1. tetragonal Zn2SiTe4 (I-4, tetragonal): r2SCAN+rVV10 volume of the conventional unit cell 406.8 Å³, number of formula units Z 2, volume per atom 29.06 Å³
2. cubic CdSr2Ge (Fm-3m, cubic): r²SCAN volume of the conventional unit cell 480.2 Å³, number of formula units Z 4, volume per atom 30.01 Å³
3. monoclinic H3PO4 (P21/c, monoclinic): vdW-DF3-opt2 volume of the conventional unit cell 311.7 Å³, number of atoms in the cell 32, volume per atom 9.740 Å³
4. tetragonal AlIn2BP4 (I-42m, tetragonal): r²SCAN volume of the conventional unit cell (16 atoms) 324.3 Å³, volume per atom 20.27 Å³
5. hexagonal Sn2Se3Te (P-6m2, hexagonal): r2SCAN+rVV10 volume of the conventional unit cell 313.2 Å³, number of formula units Z 2
6. hexagonal Ca2NI (P63/mmc, hexagonal): LDA volume of the conventional unit cell (8 atoms) 171.8 Å³
7. trigonal GaB2N2As (P3m1, trigonal): PBEsol volume of the conventional unit cell (Z = 1) 62.09 Å³
8. monoclinic RbTaP2O8 (C2/m, monoclinic): r2SCAN+rVV10 volume of the conventional unit cell (Z = 2) 366.5 Å³